First-principles data

When rhombohedral Cu3TaTe3Se (space group R3m, #160) (at 300 K) is calculated with r2SCAN+rVV10, the median free path (heat carriers) is 86 nm, the median speed (heat carriers) is 1.7 km/s and the median lifetime (heat carriers) is 46 ps. We ran r2SCAN on Ti2FeNiSb2 (space group R3m) (at 600 K) and found that its median free path (heat carriers) is 40 nm, its median speed (heat carriers) is 3.1 km/s and its median lifetime (heat carriers) is 11 ps. When orthorhombic La2ZrS5 (space group Pnma, #62) (at 300 K) is calculated with r2SCAN, the median free path (heat carriers) is 32 nm, the median speed (heat carriers) is 2.5 km/s and the median lifetime (heat carriers) is 10 ps. When Ti4GeSi3 (space group P21/m) (at 300 K) is calculated with r2SCAN, the median free path (heat carriers) is 73 nm, the median speed (heat carriers) is 4.0 km/s and the median lifetime (heat carriers) is 16 ps. We ran r2SCAN+U on tetragonal NiTa2O6 (space group P42/mnm, #136) (at 600 K) and found that its median free path (heat carriers) is 5.6 nm, its median speed (heat carriers) is 2.8 km/s and its median lifetime (heat carriers) is 2.0 ps. We ran r2SCAN on monoclinic La2MgZrO6 (space group P21/c, #14) (at 300 K) and found that its median free path (heat carriers) is 55 nm, its median speed (heat carriers) is 3.1 km/s and its median lifetime (heat carriers) is 15 ps. When triclinic Cr(SeO3)F (space group P-1, #2) (at 300 K) is calculated with r2SCAN+U, the median free path (heat carriers) is 49 nm, the median speed (heat carriers) is 3.1 km/s and the median lifetime (heat carriers) is 14 ps. We ran r2SCAN on tetragonal RbLiZn2O3 (space group P42/mnm, #136) (at 300 K) and found that its median free path (heat carriers) is 27 nm, its median speed (heat carriers) is 2.4 km/s and its median lifetime (heat carriers) is 10 ps. When SrLaMnTaO6 (space group Pc) (at 300 K) is calculated with r2SCAN+U, the median free path (heat carriers) is 39 nm, the median speed (heat carriers) is 2.8 km/s and the median lifetime (heat carriers) is 11 ps. We ran r2SCAN on Pt2Al3 (space group P-3m1) (at 600 K) and found that its median free path (heat carriers) is 35 nm, its median speed (heat carriers) is 2.7 km/s and its median lifetime (heat carriers) is 10 ps. When orthorhombic Rb3AuSi4 (space group Pmmn, #59) (at 300 K) is calculated with r2SCAN, the median free path (heat carriers) is 12 nm, the median speed (heat carriers) is 1.5 km/s and the median lifetime (heat carriers) is 6.8 ps. When monoclinic Mg2MnNb2O8 (space group C2/c, #15) (at 600 K) is calculated with r2SCAN+U, the median free path (heat carriers) is 10 nm, the median speed (heat carriers) is 3.1 km/s and the median lifetime (heat carriers) is 2.9 ps. When monoclinic La2SiO5 (space group P21/c, #14) (at 300 K) is calculated with r2SCAN, the median free path (heat carriers) is 33 nm, the median speed (heat carriers) is 2.9 km/s and the median lifetime (heat carriers) is 8.5 ps. When monoclinic SbO2F (space group C2/c, #15) (at 600 K) is calculated with r2SCAN, the median free path (heat carriers) is 21 nm, the median speed (heat carriers) is 4.2 km/s and the median lifetime (heat carriers) is 4.9 ps. When monoclinic Mn2P2S7 (space group C2, #5) (at 300 K) is calculated with r2SCAN, the median free path (heat carriers) is 41 nm, the median speed (heat carriers) is 2.3 km/s and the median lifetime (heat carriers) is 18 ps. We ran r2SCAN on V5Se4 (space group C2/m) (at 300 K) and found that its median free path (heat carriers) is 40 nm, its median speed (heat carriers) is 2.6 km/s and its median lifetime (heat carriers) is 15 ps.